compound; space group; theory; ħω_p,a [eV]; plasma frequency ω_p along b [eV]; plasma frequency for light polarized along c [eV]; maximum directional plasma frequency ω_p,max [eV]
In4Se; I4/m; r²SCAN+rVV10; 5.74; 5.74; 7.04; 7.04
Sn2Sb; P-3m1; r²SCAN+rVV10; 8.64; 8.64; 9.33; 9.33